| Crystal | Symmetry | System | Functional | δ(Sn) relative to CaSnO3 or SnO2 [mm/s] | Sn Mössbauer ΔE_Q [mm/s] | EFG V_zz (Sn) [×10²¹ V/m²] | EFG asymmetry parameter η at the Sn site |
|---|---|---|---|---|---|---|---|
| LiSnO5As | C2/c | 119Sn nuclear gamma resonance (NGR) spectrum | r2SCAN | 0.00 | 1.77 | -21.0 | 0.30 |
| Bi2SnMg8 | C2/m | 119Sn nuclear gamma resonance (NGR) spectrum | r2SCAN | 2.14 | -0.67 | 7.98 | 0.18 |
| RbSnCl3 (rubidium tin trichloride) | Pnma | 119Sn nuclear gamma resonance (NGR) spectrum | r2SCAN+rVV10 | 3.87 | 1.33 | -15.8 | 0.26 |
| SnZn2La3 | P-3m1 | 119Sn nuclear gamma resonance (NGR) spectrum | r2SCAN | 2.00 | -0.11 | 1.35 | 0.00 |